Calculations on silicon disulfide (P6222, hexagonal) with DFT (PBE) yield a cell volume (9 atoms) of 241.8 Å³.

With SevenNet-l3i5 (machine-learned potential), we obtain for intermetallic Fe3Co3Mn2 (Fmmm, orthorhombic) a cell volume of 349.4 Å³ and a number of formula units Z of 4.

With DFT (r2SCAN), we obtain for cerium(IV) germanate (I41/a, tetragonal) a cell volume (24 atoms) of 289.4 Å³.

Calculations on intermetallic Hf2Be2Tl (P4/mbm, tetragonal) with DFT (r2SCAN) yield a cell volume (Z = 2) of 162.0 Å³.

Calculations on Ca2FeCr2TiO8 (Pmn21, orthorhombic) with DFT (r2SCAN) yield a cell volume (Z = 2) of 293.4 Å³ and a volume per atom of 10.48 Å³.

With DFT-LDA, we obtain for CsKPb2O3 (cesium potassium lead oxide) (C2, monoclinic) a cell volume of 633.2 Å³ and a number of formula units Z of 4.

With PET-OMat-S (machine-learned potential), we obtain for Sc2InGa4AlAs8 (Pm, monoclinic) a cell volume of 413.8 Å³ and a number of atoms in the cell of 16.

With r2SCAN+U, we obtain for NdBiO3 (neodymium bismuth oxide) (P4/nmm, tetragonal) a cell volume (Z = 2) of 169.7 Å³ and a volume per atom of 16.97 Å³.

Calculations on ScHfN (scandium hafnium nitride) (P-6m2, hexagonal) with DFT (r2SCAN) yield a cell volume of 92.57 Å³ and a number of atoms in the cell of 6.

Calculations on ZrTiO4 (P-421m) with r2SCAN+rVV10 yield a cell volume (12 atoms) of 138.8 Å³ and a volume per atom of 11.57 Å³.

With DFT (PBEsol), we obtain for intermetallic ZrRu7 (Fm-3m, cubic) a cell volume (32 atoms) of 451.2 Å³.

Calculations on intermetallic AuCu5 (Pmmn, orthorhombic) with DFT (PBEsol) yield a cell volume (12 atoms) of 150.2 Å³.

Calculations on Ca2MgO3 (calcium magnesium oxide) (P-3m1, trigonal) with hybrid DFT (HSE06) yield a cell volume (6 atoms) of 73.51 Å³.

With PBE+D3(BJ), we obtain for WTi2ReS8 (tungsten titanium rhenium sulfide) (P-6m2, hexagonal) a cell volume of 211.8 Å³ and a number of formula units Z of 1.

With PET-OMat-S (machine-learned potential), we obtain for TiNbO4 (titanium niobium oxide) (I-4m2, tetragonal) a cell volume (12 atoms) of 154.4 Å³ and a volume per atom of 12.87 Å³.

Calculations on In5AlP2As4 (Cm, monoclinic) with PET-OMAD-S+D3(BJ) (machine-learned potential) yield a cell volume (Z = 2) of 612.5 Å³.